First-principles data

## LiYBi2 in P4/nmm
DFT-r2SCAN results
unit cell volume: 211.3 Å³
number of atoms in the cell: 8

## PtGaAl$_{4}$ in I4$_{1}$/amd, tetragonal
r2SCAN+SOC results
unit cell volume (Z = 4): 421.0 Å³

## Ni$_{3}$Pd$_{3}$Sn$_{2}$ in Pmm2, orthorhombic
DFT-PBEsol results
unit cell volume: 113.6 Å³
number of atoms in the cell: 8
volume per atom: 14.19 Å³

## V$_{9}$Mo$_{4}$ in R$\bar{3}$m, rhombohedral
DFT-PBEsol results
unit cell volume (hexagonal axes, 39 atoms): 540.1 Å³